Calculated properties

YbLiO$_{2}$ in R$\bar{3}$m was studied in r2SCAN, where its volume of the unit cell (hexagonal axes) equals 137.0 Å³ and its number of formula units Z equals 3.
Within r2SCAN, TbGa3 in P63/mmc is found to have a volume of the unit cell (Z = 2) of 153.3 Å³ and a volume per atom of 19.16 Å³.
AlCaSr$_{2}$ in P4/mmm was studied in r2SCAN, where its unit-cell volume (4 atoms) equals 159.7 Å³.
SrHfF6 in R-3m was studied in PBEsol, where its conventional cell volume (hexagonal axes, Z = 3) equals 336.6 Å³ and its volume per atom equals 14.02 Å³.
NbP$_{2}$ in C2/m was studied in PET-OMAD-S (machine-learned potential), where its unit cell volume (Z = 4) equals 187.7 Å³ and its volume per atom equals 15.64 Å³.
Zr4HfWPd2Si8 in Cm was studied in PBEsol, where its unit cell volume equals 512.6 Å³ and its number of atoms in the cell equals 32.
Within r2SCAN, NiLaGe$_{2}$ in Cmcm is found to have a cell volume V (Z = 4) of 309.2 Å³.
Within vdW-DF-cx, AgZnAu$_{4}$Cd$_{2}$Ba$_{2}$ in C222 is found to have a unit-cell volume of 478.8 Å³ and a number of atoms in the cell of 20.